crystal; symmetry; functional; result
Be2F5K; P321, #150; r2SCAN+rVV10; "unit cell volume 99.28 Å³; number of formula units Z 1"
Al3CuPt4Y2; P-4m2, #115; r2SCAN; "cell volume 179.1 Å³; number of formula units Z 1; volume per atom 17.91 Å³"
As2Mg4NaP; P4/mmm, #123; HSE06; "unit cell volume 188.2 Å³; number of formula units Z 1"
SbI3; C2/m; r2SCAN+rVV10; cell volume V (16 atoms) 670.7 Å³
Al3H6KO14S2; R-3m, #166; MS2; "volume of the unit cell (hexagonal axes, 78 atoms) 735.5 Å³; volume per atom 9.430 Å³"
AsFeSe2Ti; P2_1/m, #11; r2SCAN+rVV10; unit cell volume (Z = 16) 1500 Å³
CaCoNiSi2; I-4m2, #119; LDA; "cell volume V 142.2 Å³; number of formula units Z 2; volume per atom 14.22 Å³"
CdFeSi5; Ama2, #40; PBEsol; "conventional cell volume (28 atoms) 426.9 Å³; volume per atom 15.25 Å³"
BHfHg; P-3m1, #164; r2SCAN+rVV10; unit cell volume (Z = 2) 92.64 Å³
hexagonal Li3P; P63/mmc; MACE-MPA-0 (machine-learned potential); "unit cell volume 118.3 Å³; number of atoms in the cell 8; volume per atom 14.79 Å³"
Ba2CuF2O2; I4/mmm, #139; PBEsol; "unit-cell volume 218.3 Å³; number of formula units Z 2"
HfSi2Ti; Pmmm, #47; PBEsol; "volume of the unit cell 62.22 Å³; number of formula units Z 1"
BiInSe2; R3m, #160; r2SCAN+rVV10; "unit cell volume (hexagonal axes, Z = 3) 350.7 Å³; volume per atom 29.22 Å³"
FeSi3Tm; Cmmm, #65; PBE; "volume of the unit cell (20 atoms) 326.8 Å³; volume per atom 16.34 Å³"
Fe5Sb4Ti4; P-43m, #215; r2SCAN; unit cell volume (13 atoms) 215.7 Å³
CrNb2Ru; Fm-3m, #225; SevenNet-l3i5 (machine-learned potential); unit-cell volume (Z = 4) 249.8 Å³